First-principles data

Compound	Symmetry	Functional	Result
1T-titanium(IV) selenide	-	r2SCAN+D4	unit cell volume 66.99 Å³; number of atoms in the cell 3
trigonal Sc<sub>2</sub>CS	P3m1, #156	PET-OMat-S (machine-learned potential)	unit-cell volume (Z = 1) 80.51 Å³
monoclinic BaAgNpO<sub>5</sub>	C2/c, #15	r2SCAN	cell volume 568.0 Å³; number of atoms in the cell 32
In3AlP4	Cm	MACE-MPA-0 (machine-learned potential)	volume of the unit cell 400.7 Å³; number of formula units Z 2; volume per atom 25.05 Å³
cubic Hg<sub>3</sub>Se<sub>2</sub>Cl<sub>2</sub>	I2<sub>1</sub>3, #199	r2SCAN+rVV10	unit cell volume (28 atoms) 743.1 Å³; volume per atom 26.54 Å³
monoclinic Bi<sub>3</sub>AsTe<sub>3</sub>	P2<sub>1</sub>/m, #11	r2SCAN+D4	unit cell volume (Z = 2) 458.4 Å³; volume per atom 32.74 Å³
Li2CuVS3Se	Cm	r2SCAN	unit cell volume 386.9 Å³; number of formula units Z 2
trigonal hafnium(IV) sulfide	P-3m1, #164	r2SCAN	volume of the unit cell (Z = 1) 70.71 Å³; volume per atom 23.57 Å³
cubic Sn<sub>3</sub>Ga	Pm-3m, #221	AM05	unit cell volume 97.88 Å³; number of atoms in the cell 4
tetragonal MoC<sub>2</sub>	I4/mmm, #139	PBEsol	unit cell volume (6 atoms) 54.17 Å³
CuAu-ordered InGaP2	P-4m2	PET-OMAD-S+D3(BJ) (machine-learned potential)	unit cell volume 88.13 Å³; number of formula units Z 1
MgCu2-type LuAl<sub>2</sub>	-	PET-OMAD-S (machine-learned potential)	unit cell volume 451.6 Å³; number of atoms in the cell 24; volume per atom 18.82 Å³